DFT results

Within DFT-r2SCAN, Pt5Y4Ca (P4/mmm, tetragonal) is found to have a width of the energy range where the principal components of Re ε differ in sign of 0.00 eV and an average interband contribution to Im(ε) in the 800–2500 nm range of 9.2.

InRuNi2B (P4/mmm, tetragonal) was studied in DFT-r2SCAN, where its width of the energy range where the principal components of Re ε differ in sign equals 0.00 eV and its average interband contribution to Im(ε) in the 800–2500 nm range equals 32.

AuIn2 (C2/m) was studied in DFT-r2SCAN, where its width of the energy range where the principal components of Re ε differ in sign equals 0.00 eV and its average interband contribution to Im(ε) in the 800–2500 nm range equals 43.

Within DFT-r2SCAN, Cu3Ni (R-3m, rhombohedral) is found to have a width of the energy range where the principal components of Re ε differ in sign of 0.00 eV and an average interband contribution to Im(ε) in the 800–2500 nm range of 32.

CuRhCa2 (Amm2, orthorhombic) was studied in DFT-r2SCAN, where its width of the energy range where the principal components of Re ε differ in sign equals 0.00 eV and its average interband contribution to Im(ε) in the 800–2500 nm range equals 31.

Within DFT-r2SCAN, CuPt4Sc5 (P4/mmm, tetragonal) is found to have a width of the energy range where the principal components of Re ε differ in sign of 0.00 eV and an average interband contribution to Im(ε) in the 800–2500 nm range of 28.

Within DFT-r2SCAN, RuMgSi (Pnma, orthorhombic) is found to have a width of the energy range where the principal components of Re ε differ in sign of 0.00 eV and an average interband contribution to Im(ε) in the 800–2500 nm range of 36.

Zn3Ir2Ca2 (C2/m, monoclinic) was studied in DFT-r2SCAN, where its width of the energy range where the principal components of Re ε differ in sign equals 0.00 eV and its average interband contribution to Im(ε) in the 800–2500 nm range equals 39.

AlGa3Au4Y2 (P-4m2, tetragonal) was studied in DFT-r2SCAN, where its width of the energy range where the principal components of Re ε differ in sign equals 0.00 eV and its average interband contribution to Im(ε) in the 800–2500 nm range equals 25.

Within DFT-r2SCAN, AlIn3Zn4Ca2 (P-4m2, tetragonal) is found to have a width of the energy range where the principal components of Re ε differ in sign of 0.00 eV and an average interband contribution to Im(ε) in the 800–2500 nm range of 17.

Within DFT-r2SCAN, Rh5CaSb2 (Immm, orthorhombic) is found to have a width of the energy range where the principal components of Re ε differ in sign of 0.00 eV and an average interband contribution to Im(ε) in the 800–2500 nm range of 39.

Within DFT-r2SCAN, Ga4PtPd3Ca2 (P-4m2, tetragonal) is found to have a width of the energy range where the principal components of Re ε differ in sign of 0.00 eV and an average interband contribution to Im(ε) in the 800–2500 nm range of 45.

Zn4AuAg3 (I4/mmm, tetragonal) was studied in DFT-r2SCAN, where its width of the energy range where the principal components of Re ε differ in sign equals 0.00 eV and its average interband contribution to Im(ε) in the 800–2500 nm range equals 7.9.

Within r2SCAN+rVV10, UHg2Cl5 (I4/mmm, tetragonal) is found to have a width of the energy range where the principal components of Re ε differ in sign of 2.41 eV and an average interband contribution to Im(ε) in the 800–2500 nm range of 0.21.

Ir2Mg5Sr (Immm, orthorhombic) was studied in DFT-r2SCAN, where its width of the energy range where the principal components of Re ε differ in sign equals 0.00 eV and its average interband contribution to Im(ε) in the 800–2500 nm range equals 31.

Pt5LaCaGe2 (P4/mmm, tetragonal) was studied in DFT-r2SCAN, where its width of the energy range where the principal components of Re ε differ in sign equals 0.00 eV and its average interband contribution to Im(ε) in the 800–2500 nm range equals 36.